LDA run on tetragonal Cd₂SnSiBi₄ (I4̄, tetragonal) finished: unit cell volume = 543.1 Å³, number of formula units Z = 2
r²SCAN run on tetragonal LaRhSi (P4/nmm, tetragonal) finished: unit cell volume (Z = 2) = 132.4 Å³
SevenNet-0 (machine-learned potential) run on orthorhombic TaReS₂Te₂ (Imm2, orthorhombic) (remark: doubtful: it relaxed to a cell whose proportions differ from the given one's by over 8%) finished: unit cell volume (Z = 4) = 564.7 Å³
PBEsol+U run on tetragonal Tl₂HgSiSe₄ (I4̄2m, tetragonal) finished: cell volume V = 498.5 Å³, number of atoms in the cell = 16, volume per atom = 31.16 Å³